Calculations on Hf₆As₂S [C2/m] with DFT (r2SCAN) yield an ε′(633 nm) of 2.9 and an imaginary part of the dielectric function at 633 nm of 20. With DFT (r2SCAN), we obtain for Ta₅Ga₂C₃ [R3̄m] an ε′(633 nm) of 9.4 and an imaginary part of the dielectric function at 633 nm of 28. Calculations on YScNi2 [Amm2] with DFT (r2SCAN) yield an ε′(633 nm) of -4.2 and an imaginary part of the dielectric function at 633 nm of 20. With r2SCAN+rVV10, we obtain for Y₄SiBiSe₂ [P2/m] an ε′(633 nm) of 7.1 and an imaginary part of the dielectric function at 633 nm of 10. With DFT (r2SCAN), we obtain for Y₂RhSi₃ [P6₃/mmc] an ε′(633 nm) of 2.6 and an imaginary part of the dielectric function at 633 nm of 22. With DFT (r2SCAN), we obtain for ThRhSi3 [I4mm] an ε′(633 nm) of 8.7 and an imaginary part of the dielectric function at 633 nm of 25. Calculations on Zr₅PtSb₃ [P6₃/mcm] with DFT (r2SCAN) yield an ε′(633 nm) of -0.35 and an imaginary part of the dielectric function at 633 nm of 20. With DFT (r2SCAN), we obtain for Sc6Pd5In [Immm] an ε′(633 nm) of -3.3 and an imaginary part of the dielectric function at 633 nm of 6.8. Calculations on In₃Ga [Fm3̄m] with DFT (r2SCAN) yield an ε′(633 nm) of -48 and an imaginary part of the dielectric function at 633 nm of 13. With DFT (r2SCAN), we obtain for Sc₄AuGeO [Cmcm] an ε′(633 nm) of 1.6 and an imaginary part of the dielectric function at 633 nm of 16. With DFT (r2SCAN), we obtain for Sc₄NiPt₂ [R3̄m] an ε′(633 nm) of -4.4 and an imaginary part of the dielectric function at 633 nm of 11. With DFT (r2SCAN), we obtain for Sr₃Zn₂In [P4/mmm] an ε′(633 nm) of -7.6 and an imaginary part of the dielectric function at 633 nm of 13.